Calculations on Sr₄GeN₄ (C2/c) with DFT (r2SCAN) yield a volume of the unit cell (36 atoms) of 654.1 Å³.
With DFT (PBE), we obtain for K3Al3S4I4 (C2) a unit cell volume (Z = 2) of 1265 Å³ and a volume per atom of 45.19 Å³.
With DFT (r2SCAN), we obtain for Lu₁₀MgMn₁₂C₁₈ (I4̄3m) a cell volume (82 atoms) of 997.9 Å³ and a volume per atom of 12.17 Å³.
Calculations on L12 MgAg₃ with PET-OMat-S (machine-learned potential) yield a cell volume (4 atoms) of 71.80 Å³ and a volume per atom of 17.95 Å³.
With DFT (r2SCAN), we obtain for Sr3PSb (Pmmn) a volume of the conventional unit cell (Z = 2) of 345.4 Å³.
With DFT (r2SCAN), we obtain for Hf₂Ga₃ (Fdd2) a unit cell volume of 694.8 Å³, a number of formula units Z of 8 and a volume per atom of 17.37 Å³.
Calculations on Ti₅V₃Si₈ (Cmmm) with DFT (PBEsol) yield a unit cell volume of 434.2 Å³ and a number of atoms in the cell of 32.
With DFT (r2SCAN), we obtain for chalcopyrite copper indium ditelluride a unit cell volume (Z = 4) of 485.0 Å³.